Simulation summary

r²SCAN predicts that La4Re6O19 (I23) has a Fermi-level density of states g(EF) in the presence of SOC of 0.09 per eV per atom.